DFT results

Within r2SCAN+rVV10, monoclinic CaNa2Se4Zr (space group P2/m) is found to have a unit cell volume (8 atoms) of 193.5 Å³ and a volume per atom of 24.19 Å³.

monoclinic MgO4Zn3 (space group Pm) was studied in GGA-PBEsol, where its unit cell volume equals 94.86 Å³ and its number of atoms in the cell equals 8.

orthorhombic CdMg2Se4Zn (space group Amm2) was studied in MACE-MPA-0 (machine-learned potential), where its unit cell volume equals 432.0 Å³ and its number of atoms in the cell equals 16.

Within r2SCAN+rVV10, monoclinic CaCdMg3Te5 (space group P21) is found to have a unit cell volume of 709.8 Å³, a number of formula units Z of 2 and a volume per atom of 35.49 Å³.

orthorhombic Cd2HgSe2Te (space group Imm2) was studied in HSE, where its unit cell volume equals 373.3 Å³ and its number of atoms in the cell equals 12.

Within r²SCAN, hexagonal H3LaO6Sr2Ti3 (space group P63/mmc) is found to have a unit cell volume (Z = 2) of 368.7 Å³ and a volume per atom of 12.29 Å³.

Within r²SCAN, orthorhombic AlSc3Zn2 (space group Cmmm) is found to have a unit cell volume (Z = 2) of 225.0 Å³.

Fe4ZnGaN2 (space group P-6m2) was studied in r²SCAN, where its unit cell volume (Z = 1) equals 85.85 Å³.

Within TM, tetragonal InMgSbSn (space group P4mm) is found to have a unit cell volume of 97.74 Å³ and a number of atoms in the cell of 4.

Within GGA-PBEsol, NaCaClBr2 (space group Cmcm) is found to have a unit cell volume (20 atoms) of 541.2 Å³.

Within r²SCAN, rhombohedral C2N2VW3 (space group R-3m) is found to have a unit cell volume (hexagonal axes, Z = 3) of 238.0 Å³.

Within GGA-PBEsol, monoclinic Ga3N4Sb (space group Cm) is found to have a unit cell volume of 245.0 Å³ and a number of formula units Z of 2.

Within r²SCAN, Sn5SeS4 (space group Ama2) is found to have a unit cell volume of 1056 Å³ and a number of formula units Z of 4.

Within HISS, cubic GaMn (space group P213) (remark: doubtful) is found to have a unit cell volume (8 atoms) of 138.2 Å³ and a volume per atom of 17.28 Å³.

orthorhombic LuScTe3 (space group Cmc21) was studied in HSE06+D3(BJ), where its unit cell volume equals 598.9 Å³ and its number of atoms in the cell equals 20.

Within r2SCAN+D3(BJ)-ATM, rhombohedral SiZn (space group R-3m) is found to have a unit cell volume (hexagonal axes, Z = 6) of 171.3 Å³.

Within r2SCAN+rVV10, monoclinic LiO2Sb (space group C2/c) is found to have a unit cell volume of 240.8 Å³, a number of atoms in the cell of 16 and a volume per atom of 15.05 Å³.

Within MACE-MPA-0 (machine-learned potential), orthorhombic Au2Cs3CuN6Zr3 (space group C222) is found to have a unit cell volume of 652.1 Å³ and a number of formula units Z of 2.

Within PET-MAD-S 1.6 (machine-learned potential), monoclinic Si6TaTiV (space group P2) is found to have a unit cell volume (9 atoms) of 121.6 Å³.

Within PET-OMAD-S (machine-learned potential), Y4Si5Ge (space group C2/m) is found to have a unit cell volume of 394.9 Å³ and a number of atoms in the cell of 20.

rhombohedral CrKO3Zn (space group R3m) was studied in r²SCAN, where its unit cell volume (hexagonal axes) equals 215.3 Å³ and its number of formula units Z equals 3.

Within r2SCAN+rVV10, orthorhombic BiCoTe (space group Pmn21) is found to have a unit cell volume (Z = 2) of 131.7 Å³ and a volume per atom of 21.96 Å³.

Sn3Si3Ge2 (space group Cm) was studied in HISS, where its unit cell volume (16 atoms) equals 408.9 Å³.

rhombohedral AlGa3O6 (space group R-3) was studied in r²SCAN, where its unit cell volume (hexagonal axes) equals 561.0 Å³ and its number of atoms in the cell equals 60.

tetragonal perovskite strontium zirconate was studied in GGA-PBEsol, where its unit cell volume equals 274.9 Å³ and its number of formula units Z equals 4.

tetragonal Br5CsPb2 was studied in r2SCAN+rVV10, where its unit cell volume (32 atoms) equals 1070 Å³.

RuAl3 (space group P-3m1) was studied in revTPSS, where its unit cell volume (Z = 1) equals 60.09 Å³ and its volume per atom equals 15.02 Å³.

monoclinic Ag6F5S (space group C2/m) was studied in r²SCAN, where its unit cell volume equals 361.0 Å³ and its number of formula units Z equals 2.

Li3N (space group P6/mmm) was studied in PBE+D3, where its unit cell volume (Z = 1) equals 41.32 Å³.

Within r2SCAN+rVV10, tetragonal CeFe2P2 (space group I4/mmm) is found to have a unit cell volume (10 atoms) of 146.1 Å³.

Within HISS, Au2CuIn4 (space group R-3m) is found to have a unit cell volume (hexagonal axes, 21 atoms) of 460.6 Å³ and a volume per atom of 21.93 Å³.

Within GGA-PBEsol, orthorhombic N2STi2 (space group Cmc21) is found to have a unit cell volume of 354.0 Å³ and a number of formula units Z of 4.